Calculated properties

Crystal; Symmetry; Theory; Result
MnMo3V4; P4/mmm; DFT (r2SCAN); "plasma frequency 4.95 eV; rms Fermi velocity 4.73 ×10⁵ m/s; resistivity times mean free path 10.2 ×10⁻¹⁶ Ω m²; lowest plasma frequency 2.68 eV; highest plasma frequency 5.75 eV; resistivity times mean free path along best axis 7.68 ×10⁻¹⁶ Ω m²"
CaLa3Pd12; P4/mmm; DFT (r2SCAN); "plasma frequency 4.01 eV; rms Fermi velocity 6.51 ×10⁵ m/s; resistivity times mean free path 20.8 ×10⁻¹⁶ Ω m²; lowest plasma frequency 3.94 eV; highest plasma frequency 4.04 eV; resistivity times mean free path along best axis 18.9 ×10⁻¹⁶ Ω m²"
V6RhCu; Pm-3; DFT (r2SCAN); "plasma frequency 2.96 eV; rms Fermi velocity 2.24 ×10⁵ m/s; resistivity times mean free path 14.2 ×10⁻¹⁶ Ω m²"
AlTi5; P-62m; DFT (r2SCAN); "plasma frequency 2.78 eV; rms Fermi velocity 2.62 ×10⁵ m/s; resistivity times mean free path 17.1 ×10⁻¹⁶ Ω m²; lowest plasma frequency 2.61 eV; highest plasma frequency 3.10 eV; resistivity times mean free path along best axis 14.3 ×10⁻¹⁶ Ω m²"
MgPtGe; F-43m; DFT (r2SCAN); "plasma frequency 7.34 eV; rms Fermi velocity 9.40 ×10⁵ m/s; resistivity times mean free path 8.78 ×10⁻¹⁶ Ω m²"
La2NiPdZn4; Amm2; DFT (r2SCAN); "plasma frequency 3.98 eV; rms Fermi velocity 5.15 ×10⁵ m/s; resistivity times mean free path 16.6 ×10⁻¹⁶ Ω m²; lowest plasma frequency 3.09 eV; highest plasma frequency 4.85 eV; resistivity times mean free path along best axis 11.7 ×10⁻¹⁶ Ω m²"
LaPd3Rh2; Cmmm; DFT (r2SCAN); "plasma frequency 4.80 eV; rms Fermi velocity 4.40 ×10⁵ m/s; resistivity times mean free path 10.0 ×10⁻¹⁶ Ω m²; lowest plasma frequency 3.95 eV; highest plasma frequency 5.20 eV; resistivity times mean free path along best axis 8.03 ×10⁻¹⁶ Ω m²"
BiInMg3; P-1; r2SCAN+rVV10; "plasma frequency 4.97 eV; rms Fermi velocity 7.78 ×10⁵ m/s; resistivity times mean free path 16.6 ×10⁻¹⁶ Ω m²; lowest plasma frequency 4.22 eV; highest plasma frequency 5.55 eV; resistivity times mean free path along best axis 14.0 ×10⁻¹⁶ Ω m²"
FeGe4Mg; I4/mcm; DFT (r2SCAN); "plasma frequency 2.27 eV; rms Fermi velocity 4.27 ×10⁵ m/s; resistivity times mean free path 48.2 ×10⁻¹⁶ Ω m²; lowest plasma frequency 1.40 eV; highest plasma frequency 3.40 eV; resistivity times mean free path along best axis 25.0 ×10⁻¹⁶ Ω m²"
As2AuSc6Se3; C2/m; DFT (r2SCAN); "plasma frequency 2.37 eV; rms Fermi velocity 3.08 ×10⁵ m/s; resistivity times mean free path 29.7 ×10⁻¹⁶ Ω m²; lowest plasma frequency 1.70 eV; highest plasma frequency 2.72 eV; resistivity times mean free path along best axis 22.9 ×10⁻¹⁶ Ω m²"
Ag4La5Mg; P4/mmm; DFT (r2SCAN); "plasma frequency 4.01 eV; rms Fermi velocity 4.62 ×10⁵ m/s; resistivity times mean free path 16.0 ×10⁻¹⁶ Ω m²; lowest plasma frequency 3.51 eV; highest plasma frequency 4.24 eV; resistivity times mean free path along best axis 14.3 ×10⁻¹⁶ Ω m²"
MgCu; Pm-3m; DFT (r2SCAN); "plasma frequency 8.69 eV; rms Fermi velocity 12.5 ×10⁵ m/s; resistivity times mean free path 8.29 ×10⁻¹⁶ Ω m²"
La3Al4; Immm; DFT (r2SCAN); "plasma frequency 2.05 eV; rms Fermi velocity 2.78 ×10⁵ m/s; resistivity times mean free path 35.2 ×10⁻¹⁶ Ω m²; lowest plasma frequency 1.46 eV; highest plasma frequency 2.79 eV; resistivity times mean free path along best axis 19.3 ×10⁻¹⁶ Ω m²"
AuMo5Ta6; Immm; DFT (r2SCAN); "plasma frequency 3.70 eV; rms Fermi velocity 4.29 ×10⁵ m/s; resistivity times mean free path 17.0 ×10⁻¹⁶ Ω m²; lowest plasma frequency 3.47 eV; highest plasma frequency 4.02 eV; resistivity times mean free path along best axis 14.8 ×10⁻¹⁶ Ω m²"
Au6InMn; P4/mmm; DFT (r2SCAN); "plasma frequency 5.87 eV; rms Fermi velocity 8.25 ×10⁵ m/s; resistivity times mean free path 12.4 ×10⁻¹⁶ Ω m²; lowest plasma frequency 5.62 eV; highest plasma frequency 5.99 eV; resistivity times mean free path along best axis 12.1 ×10⁻¹⁶ Ω m²"
CuInN2Ti4; P-6m2; DFT (r2SCAN); "plasma frequency 3.09 eV; rms Fermi velocity 2.97 ×10⁵ m/s; resistivity times mean free path 16.7 ×10⁻¹⁶ Ω m²; lowest plasma frequency 2.31 eV; highest plasma frequency 3.41 eV; resistivity times mean free path along best axis 13.6 ×10⁻¹⁶ Ω m²"
AlNi14Sb; P4/mmm; DFT (r2SCAN); "plasma frequency 3.63 eV; rms Fermi velocity 2.24 ×10⁵ m/s; resistivity times mean free path 11.3 ×10⁻¹⁶ Ω m²; lowest plasma frequency 3.40 eV; highest plasma frequency 3.74 eV; resistivity times mean free path along best axis 10.9 ×10⁻¹⁶ Ω m²"
Ir5Ni; Amm2; DFT (r2SCAN); "plasma frequency 5.07 eV; rms Fermi velocity 3.59 ×10⁵ m/s; resistivity times mean free path 7.76 ×10⁻¹⁶ Ω m²; lowest plasma frequency 3.83 eV; highest plasma frequency 6.27 eV; resistivity times mean free path along best axis 5.45 ×10⁻¹⁶ Ω m²"
Pd13Sn2; P-1; DFT (r2SCAN); "plasma frequency 3.94 eV; rms Fermi velocity 3.48 ×10⁵ m/s; resistivity times mean free path 13.0 ×10⁻¹⁶ Ω m²; lowest plasma frequency 3.64 eV; highest plasma frequency 4.44 eV; resistivity times mean free path along best axis 10.3 ×10⁻¹⁶ Ω m²"
Cr4CuMnSe8; F-43m; DFT (r2SCAN); "plasma frequency 1.68 eV; rms Fermi velocity 2.88 ×10⁵ m/s; resistivity times mean free path 52.7 ×10⁻¹⁶ Ω m²; spin polarisation of current 100 %"
Au5Pt; Cmmm; DFT (r2SCAN); "plasma frequency 7.63 eV; rms Fermi velocity 11.4 ×10⁵ m/s; resistivity times mean free path 9.75 ×10⁻¹⁶ Ω m²; lowest plasma frequency 7.40 eV; highest plasma frequency 7.86 eV; resistivity times mean free path along best axis 9.08 ×10⁻¹⁶ Ω m²"
Pd3Si2Sr2; C2/m; DFT (r2SCAN); "plasma frequency 3.27 eV; rms Fermi velocity 6.22 ×10⁵ m/s; resistivity times mean free path 31.5 ×10⁻¹⁶ Ω m²; lowest plasma frequency 0.84 eV; highest plasma frequency 5.13 eV; resistivity times mean free path along best axis 13.2 ×10⁻¹⁶ Ω m²"
BPPd6; P-31c; DFT (r2SCAN); "plasma frequency 3.09 eV; rms Fermi velocity 3.58 ×10⁵ m/s; resistivity times mean free path 21.5 ×10⁻¹⁶ Ω m²; lowest plasma frequency 3.06 eV; highest plasma frequency 3.15 eV; resistivity times mean free path along best axis 20.0 ×10⁻¹⁶ Ω m²"
GaHfPd2; Pmmn; DFT (r2SCAN); "plasma frequency 3.48 eV; rms Fermi velocity 3.56 ×10⁵ m/s; resistivity times mean free path 16.0 ×10⁻¹⁶ Ω m²; lowest plasma frequency 3.25 eV; highest plasma frequency 3.63 eV; resistivity times mean free path along best axis 14.4 ×10⁻¹⁶ Ω m²"
Ca2IrNi3Sb4; P-4m2; DFT (r2SCAN); "plasma frequency 3.86 eV; rms Fermi velocity 4.23 ×10⁵ m/s; resistivity times mean free path 15.9 ×10⁻¹⁶ Ω m²; lowest plasma frequency 3.05 eV; highest plasma frequency 4.21 eV; resistivity times mean free path along best axis 13.1 ×10⁻¹⁶ Ω m²"
PtRuVW; Pmmm; DFT (r2SCAN); "plasma frequency 6.66 eV; rms Fermi velocity 5.94 ×10⁵ m/s; resistivity times mean free path 6.98 ×10⁻¹⁶ Ω m²; lowest plasma frequency 6.50 eV; highest plasma frequency 6.83 eV; resistivity times mean free path along best axis 6.21 ×10⁻¹⁶ Ω m²"
Y3RuIn3Si2; P-62m; DFT (r2SCAN); "plasma frequency 2.29 eV; rms Fermi velocity 3.74 ×10⁵ m/s; resistivity times mean free path 37.6 ×10⁻¹⁶ Ω m²; lowest plasma frequency 2.11 eV; highest plasma frequency 2.61 eV; resistivity times mean free path along best axis 28.5 ×10⁻¹⁶ Ω m²"
Cu4GaLa2Si3; P-4m2; DFT (r2SCAN); "plasma frequency 4.78 eV; rms Fermi velocity 6.68 ×10⁵ m/s; resistivity times mean free path 14.8 ×10⁻¹⁶ Ω m²; lowest plasma frequency 3.68 eV; highest plasma frequency 5.24 eV; resistivity times mean free path along best axis 12.4 ×10⁻¹⁶ Ω m²"
ordered BaMg0.5Zn1.5Si2; P-4m2; DFT (r2SCAN); "plasma frequency 4.36 eV; rms Fermi velocity 8.74 ×10⁵ m/s; resistivity times mean free path 24.6 ×10⁻¹⁶ Ω m²; lowest plasma frequency 1.36 eV; highest plasma frequency 5.25 eV; resistivity times mean free path along best axis 17.2 ×10⁻¹⁶ Ω m²"
Co2Ga3Sc; Cmcm; DFT (r2SCAN); "plasma frequency 3.05 eV; rms Fermi velocity 3.28 ×10⁵ m/s; resistivity times mean free path 18.4 ×10⁻¹⁶ Ω m²; lowest plasma frequency 2.89 eV; highest plasma frequency 3.29 eV; resistivity times mean free path along best axis 15.6 ×10⁻¹⁶ Ω m²"
ReRh2Pt2; I4/mmm; DFT (r2SCAN); "plasma frequency 7.18 eV; rms Fermi velocity 5.51 ×10⁵ m/s; resistivity times mean free path 5.79 ×10⁻¹⁶ Ω m²; lowest plasma frequency 4.30 eV; highest plasma frequency 8.26 eV; resistivity times mean free path along best axis 4.40 ×10⁻¹⁶ Ω m²"
Ba6Sr2Pt; Fm-3m; DFT (r2SCAN); "plasma frequency 1.99 eV; rms Fermi velocity 3.32 ×10⁵ m/s; resistivity times mean free path 43.7 ×10⁻¹⁶ Ω m²; spin polarisation of current -12 %"